Simulation summary

Within r2SCAN, hexagonal Sc3Co2NiSn3 (P-62m, hexagonal) is found to have an occupation n_5s per Sn atom of 1.4, a DOS-weighted average of E − EF over occupied Sn 5s states of -8.01 eV, an occupation n_5p per Sn atom of 3.1 and a DOS-weighted average of E − EF over occupied Sn 5p states of -3.16 eV. Within r2SCAN, monoclinic Mg4Zn3Ga4 (P2/m, monoclinic) is found to have an occupation n_3d per Zn atom of 10, a DOS-weighted average of E − EF over occupied Zn 3d states of -7.87 eV, an occupation n_4s per Ga atom of 1.4, a DOS-weighted average of E − EF over occupied Ga 4s states of -6.71 eV, an occupation n_4p per Ga atom of 3.1 and a DOS-weighted average of E − EF over occupied Ga 4p states of -3.45 eV.